DFT results

We ran vdW-DF2 on WMoNSi in Pmm2, No. 25 and found that its density of states within about 0.2 eV of the Fermi level is 0.450 states/eV per atom and its mean Fermi velocity is 3.420 10⁵ m/s.

We ran optB86b-vdW on HoLuSc₂O₆ in Amm2, No. 38 and found that its formation energy is -3.72 eV/atom.

When Br₂·H₂O in Cmcm, No. 63 is calculated with r2SCAN+rVV10, the density is 3.34 g/cm³, the energy above competing phases is 66 meV/atom and the cohesive energy is 2.67 eV/atom.

When δ-titanium dihydride (under 4 GPa pressure) is calculated with PET-OMAD-S (machine-learned potential), the lowest optical phonon at the zone centre (negative if imaginary) is 1230 cm⁻¹.

When Ti₂AlB₂ in P6̄m2, No. 187 is calculated with r2SCAN, quasi-harmonic to first order, the mean linear thermal expansion at 300 K by r2SCAN is 6.5 10⁻⁶/K, the mean linear thermal expansion from 300 to 1000 K by r2SCAN is 8.0 10⁻⁶/K and the mean Grüneisen parameter at 300 K by r2SCAN is 1.27.

When Mg₃BiH₃ in Pm3̄m, No. 221 is calculated with PET-MAD-S 1.6 (machine-learned potential), the lowest optical phonon at the zone centre (negative if imaginary) is -502.1 cm⁻¹.

When Al₃As₂Sb in P3m1, No. 156 is calculated with PBE+D3, the computed band gap is 0.61 eV.

We ran DFT-PBE on copper(II) dichromate in C2/c, No. 15 and found that its largest atomic moment is 0.54 μB, its magnetisation is 0.00 T and its lead of parallel spins over the best other order is -1 meV per magnetic atom.

We ran DFT-r2SCAN on LiMgAlF6 in P312 and found that its formation energy is -3.69 eV/atom.

We ran DFT-r2SCAN on Ca₃Rh₈B₆ in Fmmm, No. 69 and found that its bulk modulus is 182 GPa.

When Na₂(NO₃)Cl in P2/c, No. 13 is calculated with DFT-HSE06, the computed band gap is 5.15 eV.

We ran DFT-HSE06 on GaNH₂ in P3̄m1, No. 164 and found that its computed least direct gap is 4.56 eV.